Calculated properties

ScPd2Ga (space group Fm-3m) by vdW-DF2 → unit cell volume 286.4 Å³, number of atoms in the cell 16
LaPd4Sb12 (space group Im-3) by r²SCAN → unit cell volume (Z = 2) 876.2 Å³
Na3TaSe2S2 (space group Fmm2) by SevenNet-0 (machine-learned potential) → cell volume (Z = 4) 981.7 Å³
V2Pd9Cu (space group P4/mmm) by r²SCAN → unit cell volume (12 atoms) 172.8 Å³, volume per atom 14.40 Å³
Mn3Rh2Te8 (space group C2/m) by r2SCAN+rVV10 → unit cell volume 670.5 Å³, number of atoms in the cell 26
TiCuAl2 (space group R3m) by PET-OMat-S (machine-learned potential) → cell volume (hexagonal axes) 183.7 Å³, number of formula units Z 3
alpha-Ti by PBEsol → cell volume V (2 atoms) 33.27 Å³
HfTiCo2Ir2Al2 (space group P-4m2) by r²SCAN → unit cell volume (8 atoms) 113.2 Å³, volume per atom 14.15 Å³
Sc2Mg2Zn (space group Cmmm) by r²SCAN → conventional cell volume 221.0 Å³, number of atoms in the cell 10, volume per atom 22.10 Å³
PbScTe2 (space group R-3m) by r2SCAN+rVV10 → cell volume (hexagonal axes) 366.1 Å³, number of formula units Z 3
BaSrAuZn (space group R3m) by HSE12+SOC → unit cell volume (hexagonal axes) 457.5 Å³, number of atoms in the cell 12
BaRh3Pb6 (space group Cmcm) by r²SCAN → cell volume 1031 Å³, number of formula units Z 4
UOs2Zn20 (space group Fd-3m) by r²SCAN → unit-cell volume 2821 Å³, number of formula units Z 8
LiScTe2 (space group R-3m) by r²SCAN → unit cell volume (hexagonal axes) 314.1 Å³, number of formula units Z 3
Ba2PbSnO6 (space group P4/mmm) by PBEsol → volume of the conventional unit cell (Z = 1) 148.4 Å³
NaAuC2 (space group C2/m) by r²SCAN → unit cell volume (Z = 2) 144.5 Å³, volume per atom 18.06 Å³
Fe6Co5Ni (space group Cmmm) by EAM (force field) → cell volume V (24 atoms) 273.5 Å³
Co4Ni (space group Immm) by PBEsol → cell volume (10 atoms) 104.1 Å³, volume per atom 10.41 Å³
TiNbC2 (space group P4/mmm) by SevenNet-l3i5 (machine-learned potential) → volume of the unit cell 43.60 Å³, number of atoms in the cell 4
Mg3GeTe4 (space group I-42m) by r²SCAN → conventional cell volume 557.9 Å³, number of atoms in the cell 16
InAl7N8 (space group P4/mmm) by PBEsol → volume of the conventional unit cell 143.3 Å³, number of formula units Z 1
Sr(SH)Br (space group P6_3mc) by r2SCAN+rVV10 → cell volume V (Z = 2) 207.1 Å³, volume per atom 25.89 Å³
BaSrPt2Ga2 (space group P-3m1) by PET-OMAD-S (machine-learned potential) → volume of the conventional unit cell 148.8 Å³, number of atoms in the cell 6
Cd2SeTe (space group I-42d) by r²SCAN → unit cell volume 510.8 Å³, number of atoms in the cell 16, volume per atom 31.93 Å³
Ba3CuN2O (space group P4/mmm) by PBEsol → conventional cell volume (7 atoms) 144.3 Å³, volume per atom 20.62 Å³
Rb2ZnSnTe4 (space group I-42m) by PBEsol → cell volume V 543.1 Å³, number of formula units Z 2
Li2RuCl6 (space group R-3) by rVV10 → unit cell volume (hexagonal axes) 558.8 Å³, number of formula units Z 3
Mg3HfTi2N6 (space group C2/m) by HSE06 → volume of the unit cell (24 atoms) 244.9 Å³
Ru2PtAl3 (space group P4/mmm) by r²SCAN → cell volume 81.26 Å³, number of atoms in the cell 6
YHfSn (space group I4/mmm) by r²SCAN → volume of the conventional unit cell 311.0 Å³, number of formula units Z 4
Cd2Hg5Te7 (space group R3m) by Stillinger-Weber (force field) → unit cell volume (hexagonal axes) 1419 Å³, number of formula units Z 3
LuIG (Lu3Fe5O12) by r2SCAN+U → unit cell volume (160 atoms) 1851 Å³